## Hf2Nb3P2 (space group No. 12)
r2SCAN meta-GGA results
Hf-site V_zz: -14.0 ×10²¹ V/m²
electric field gradient asymmetry η at the hafnium nucleus: 0.42
magnitude of C_Q(Hf): 1141 MHz
Hf NQR frequency ν_NQR (highest line): 240 MHz
P-site V_zz: 2.30 ×10²¹ V/m²
electric field gradient asymmetry η at the phosphorus nucleus: 0.58

## Ag2HfF6 (space group P42/mnm)
r2SCAN meta-GGA results
Ag-site V_zz: -3.03 ×10²¹ V/m²
electric field gradient asymmetry η at the silver nucleus: 0.84
Hf-site V_zz: 6.97 ×10²¹ V/m²
electric field gradient asymmetry η at the hafnium nucleus: 0.35
magnitude of C_Q(Hf): 568 MHz
Hf NQR frequency ν_NQR (highest line): 120 MHz

## TiVCrMn (space group P4mm)
r2SCAN meta-GGA results
Mn-site V_zz: -1.50 ×10²¹ V/m²
electric field gradient asymmetry η at the manganese nucleus: 0.00
magnitude of C_Q(Mn): 12.0 MHz
Mn NQR frequency ν_NQR (highest line): 3.60 MHz

## ordered Na2ZnSn0.5Ge0.5 (space group No. 38)
r2SCAN meta-GGA results
Zn-site V_zz: -12.5 ×10²¹ V/m²
electric field gradient asymmetry η at the zinc nucleus: 0.02
magnitude of C_Q(Zn): 36.9 MHz
Zn NQR frequency ν_NQR (highest line): 11.1 MHz
Sn-site V_zz: 3.08 ×10²¹ V/m²
electric field gradient asymmetry η at the tin nucleus: 0.05

## Li4TiO4 (space group Cmcm)
r2SCAN meta-GGA results
Ti-site V_zz: 3.21 ×10²¹ V/m²
electric field gradient asymmetry η at the titanium nucleus: 0.53
magnitude of C_Q(Ti): 19.2 MHz
Ti NQR frequency ν_NQR (highest line): 3.99 MHz

## Y2WIr3 (space group P63/mmc)
r2SCAN meta-GGA results
Y-site V_zz: 3.25 ×10²¹ V/m²
electric field gradient asymmetry η at the yttrium nucleus: 0.00
W-site V_zz: -27.8 ×10²¹ V/m²
electric field gradient asymmetry η at the tungsten nucleus: 0.00

## HfRh6As4 (space group No. 187)
r2SCAN meta-GGA results
Hf-site V_zz: -9.89 ×10²¹ V/m²
electric field gradient asymmetry η at the hafnium nucleus: 0.00
magnitude of C_Q(Hf): 806 MHz
Hf NQR frequency ν_NQR (highest line): 173 MHz

## CaMgZn2O4 (space group No. 121)
r2SCAN meta-GGA results
O-site V_zz: 6.41 ×10²¹ V/m²
electric field gradient asymmetry η at the oxygen nucleus: 0.85
magnitude of C_Q(O): 3.97 MHz
O NQR frequency ν_NQR (highest line): 1.08 MHz

## La6AgIn5 (space group No. 65)
r2SCAN meta-GGA results
Ag-site V_zz: 0.53 ×10²¹ V/m²
electric field gradient asymmetry η at the silver nucleus: 0.44

## ordered MgGa0.8Al0.2 (space group No. 123)
r2SCAN meta-GGA results
Al-site V_zz: -0.51 ×10²¹ V/m²
electric field gradient asymmetry η at the aluminum nucleus: 0.00
magnitude of C_Q(Al): 1.83 MHz
Al NQR frequency ν_NQR (highest line): 0.548 MHz

## La2MgN2I2 (space group I4/mmm)
r²SCAN+rVV10 results
I-site V_zz: 2.92 ×10²¹ V/m²
electric field gradient asymmetry η at the iodine nucleus: 0.00
magnitude of C_Q(I): 48.5 MHz
I NQR frequency ν_NQR (highest line): 14.6 MHz

## Y2MgRu5Si2 (space group P4/mbm)
r2SCAN meta-GGA results
Y-site V_zz: 9.21 ×10²¹ V/m²
electric field gradient asymmetry η at the yttrium nucleus: 0.46
Mg-site V_zz: -0.23 ×10²¹ V/m²
electric field gradient asymmetry η at the magnesium nucleus: 0.00
magnitude of C_Q(Mg): 1.09 MHz
Mg NQR frequency ν_NQR (highest line): 0.326 MHz

## Ba3In2(HPO3)6 (space group No. 148)
r2SCAN meta-GGA results
Ba-site V_zz: -11.4 ×10²¹ V/m²
electric field gradient asymmetry η at the barium nucleus: 0.60
magnitude of C_Q(Ba): 64.9 MHz
Ba NQR frequency ν_NQR (highest line): 34.4 MHz

## Ho3CuSnS7 (space group P63)
r2SCAN meta-GGA results
Cu-site V_zz: 9.84 ×10²¹ V/m²
electric field gradient asymmetry η at the copper nucleus: 0.00
magnitude of C_Q(Cu): 52.3 MHz
Cu NQR frequency ν_NQR (highest line): 26.2 MHz
Sn-site V_zz: -3.41 ×10²¹ V/m²
electric field gradient asymmetry η at the tin nucleus: 0.00

## In2Sn4Bi (space group No. 65)
r2SCAN meta-GGA results
In-site V_zz: 5.49 ×10²¹ V/m²
electric field gradient asymmetry η at the indium nucleus: 0.94
magnitude of C_Q(In): 103 MHz
In NQR frequency ν_NQR (highest line): 15.8 MHz
Bi-site V_zz: 14.1 ×10²¹ V/m²
electric field gradient asymmetry η at the bismuth nucleus: 0.08

## YRuAsO (space group P4/nmm)
r2SCAN meta-GGA results
As-site V_zz: -6.50 ×10²¹ V/m²
electric field gradient asymmetry η at the arsenic nucleus: 0.00
magnitude of C_Q(As): 48.9 MHz
As NQR frequency ν_NQR (highest line): 24.4 MHz
O-site V_zz: 0.02 ×10²¹ V/m²

## Sr2Pd3ZnGe4 (space group No. 115)
r2SCAN meta-GGA results
Sr-site V_zz: 2.21 ×10²¹ V/m²
electric field gradient asymmetry η at the strontium nucleus: 0.58
magnitude of C_Q(Sr): 16.3 MHz
Sr NQR frequency ν_NQR (highest line): 2.64 MHz
Zn-site V_zz: -0.55 ×10²¹ V/m²
electric field gradient asymmetry η at the zinc nucleus: 0.00

## SbOF3 (space group No. 136)
r²SCAN+rVV10 results
Sb-site V_zz: -15.7 ×10²¹ V/m²
electric field gradient asymmetry η at the antimony nucleus: 0.52
magnitude of C_Q(Sb): 206 MHz
Sb NQR frequency ν_NQR (highest line): 59.0 MHz
O-site V_zz: 18.2 ×10²¹ V/m²
electric field gradient asymmetry η at the oxygen nucleus: 0.04

## NdTl3 (space group No. 221)
r2SCAN meta-GGA results
Nd-site V_zz: 0.00 ×10²¹ V/m²
Tl-site V_zz: 28.9 ×10²¹ V/m²
electric field gradient asymmetry η at the thallium nucleus: 0.00

## antiperovskite Ba3SnO
r²SCAN+rVV10 results
Ba-site V_zz: -11.9 ×10²¹ V/m²
electric field gradient asymmetry η at the barium nucleus: 0.00
magnitude of C_Q(Ba): 67.7 MHz
Ba NQR frequency ν_NQR (highest line): 33.8 MHz
Sn-site V_zz: 0.00 ×10²¹ V/m²
O-site V_zz: 0.00 ×10²¹ V/m²

## Sc2Zr4Al3N3 (space group No. 15)
r2SCAN meta-GGA results
Sc-site V_zz: 1.31 ×10²¹ V/m²
electric field gradient asymmetry η at the scandium nucleus: 0.08
magnitude of C_Q(Sc): 6.98 MHz
Sc NQR frequency ν_NQR (highest line): 1.50 MHz

## C3H4BN2Cl3 (space group P-1)
r²SCAN+rVV10 results
B-site V_zz: -0.51 ×10²¹ V/m²
electric field gradient asymmetry η at the boron nucleus: 0.22
magnitude of C_Q(B): 0.500 MHz
B NQR frequency ν_NQR (highest line): 0.252 MHz

## pyrochlore Sm2Tc2O7
r2SCAN meta-GGA results
Tc-site V_zz: 6.84 ×10²¹ V/m²
electric field gradient asymmetry η at the technetium nucleus: 0.06
magnitude of C_Q(Tc): 21.3 MHz
Tc NQR frequency ν_NQR (highest line): 3.55 MHz

## Eu(SeO3)Cl (space group Pnma)
r2SCAN meta-GGA results
Se-site V_zz: -35.5 ×10²¹ V/m²
electric field gradient asymmetry η at the selenium nucleus: 0.15
Cl-site V_zz: 4.94 ×10²¹ V/m²
electric field gradient asymmetry η at the chlorine nucleus: 0.42
magnitude of C_Q(Cl): 9.76 MHz
Cl NQR frequency ν_NQR (highest line): 5.02 MHz